Simulation summary

Task: estimate the PBEsol result for Ca₂Ir₂Al in Immm.
Answer: unit cell volume (10 atoms) 199.9 Å³

Task: estimate the r2SCAN+rVV10 result for Mn₂Rh₂S₅ in P6₃/mmc.
Answer: unit cell volume (18 atoms) 300.2 Å³

Q: What does r2SCAN give for Sr₃HfO₅ in Fm3̄m?
A: The unit cell volume is 1399 Å³, the number of formula units Z is 8 and the volume per atom is 19.43 Å³.

Task: estimate the PBEsol result for TaTiSi in I4/mmm.
Answer: unit cell volume (Z = 4) 183.4 Å³ and volume per atom 15.29 Å³

Task: estimate the PBE result for H₂PbRu₂As₂O₁₀ in C2/m (remark: not the ground state).
Answer: unit cell volume 418.6 Å³, number of atoms in the cell 34 and volume per atom 12.31 Å³

Task: estimate the PBEsol result for antifluorite Li2Te in Fm-3m.
Answer: unit cell volume 268.0 Å³, number of atoms in the cell 12 and volume per atom 22.33 Å³

Task: estimate the HSE06 result for CuZnGeO₄ in P4₁22.
Answer: unit cell volume (28 atoms) 290.4 Å³

Task: estimate the PBE+D3(BJ) result for HfF₂I₂ in Cmmm.
Answer: unit cell volume (10 atoms) 309.2 Å³ and volume per atom 30.92 Å³

Q: What does SevenNet-0+D3(BJ) (machine-learned potential) give for HfZrTi₂S₈ in Cmm2?
A: The unit cell volume is 499.4 Å³ and the number of formula units Z is 2.

Task: estimate the r2SCAN result for LaTlTe₂ in R3̄m.
Answer: unit cell volume (hexagonal axes, 12 atoms) 459.7 Å³

Q: What does r2SCAN give for B8 MgTe?
A: The unit cell volume is 105.0 Å³ and the number of atoms in the cell is 4.

Task: estimate the r2SCAN result for Ho₃Tm₅N₈ in R3̄m.
Answer: unit cell volume (hexagonal axes, Z = 3) 667.2 Å³ and volume per atom 13.90 Å³

Q: What does HSE06 give for CoRh₃Bi₄S₄ in R3?
A: The unit cell volume (hexagonal axes) is 678.1 Å³, the number of formula units Z is 3 and the volume per atom is 18.84 Å³.

Q: What does r2SCAN give for Ta3Nb in Fm-3m?
A: The unit cell volume is 288.8 Å³, the number of atoms in the cell is 16 and the volume per atom is 18.05 Å³.

Q: What does LDA give for MgScS2 in R-3m?
A: The unit cell volume (hexagonal axes, Z = 3) is 201.5 Å³.

Task: estimate the PBEsol result for Y2AgAuTi4O12 in Pm.
Answer: unit cell volume (20 atoms) 230.5 Å³

Q: What does r2SCAN give for Y₃IrZn₃ in C2/m?
A: The unit cell volume (Z = 4) is 610.1 Å³.

Task: estimate the LDA result for Li₂CdIn in F4̄3m.
Answer: unit cell volume (Z = 4) 281.3 Å³

Task: estimate the MACE-MPA-0 (machine-learned potential) result for Au₈Li in I4/mmm.
Answer: unit cell volume (Z = 2) 317.1 Å³

Task: estimate the r2SCAN+U result for Co₂SiO₄ in Fd3̄m.
Answer: unit cell volume (Z = 8) 541.5 Å³ and volume per atom 9.670 Å³

Task: estimate the PET-OMat-S (machine-learned potential) result for InN.
Answer: unit cell volume 64.35 Å³ and number of formula units Z 2

Task: estimate the LDA result for LiMn₃Co₃P₄ in P6̄m2.
Answer: unit cell volume 119.2 Å³, number of formula units Z 1 and volume per atom 10.84 Å³

Q: What does MACE-MPA-0+D3(BJ) (machine-learned potential) give for hexagonal Li₃Sb in P6₃/mmc?
A: The unit cell volume is 145.5 Å³, the number of formula units Z is 2 and the volume per atom is 18.18 Å³.

Q: What does SevenNet-0 (machine-learned potential) give for Nb₂Mo₂VCr₃C₄ in I4mm?
A: The unit cell volume (Z = 2) is 270.6 Å³ and the volume per atom is 11.28 Å³.

Task: estimate the vdW-DF-cx result for Ca2SnSe4 in Pbam.
Answer: unit cell volume (14 atoms) 359.7 Å³

Task: estimate the optB86b-vdW result for CdLaLuSiO₆ in R3.
Answer: unit cell volume (hexagonal axes, Z = 3) 361.4 Å³

Q: What does HISS give for MnAu₄ in I4/m?
A: The unit cell volume is 173.0 Å³, the number of atoms in the cell is 10 and the volume per atom is 17.30 Å³.

Q: What does LDA give for RbKPdBr2Cl2 in P2/m?
A: The unit cell volume (7 atoms) is 203.3 Å³.

Q: What does r2SCAN give for NbMoW₁₂Al₂ in C2/m?
A: The unit cell volume (Z = 2) is 506.9 Å³ and the volume per atom is 15.84 Å³.

Q: What does r2SCAN+rVV10 give for PdSiSe in Pca2₁?
A: The unit cell volume is 212.2 Å³ and the number of formula units Z is 4.

Task: estimate the rVV10 result for C₉H₁₁NO₃ in P1.
Answer: unit cell volume (Z = 1) 215.2 Å³

Task: estimate the r2SCAN+D3(BJ) result for CuSnBi in R3̄m.
Answer: unit cell volume (hexagonal axes, Z = 6) 429.9 Å³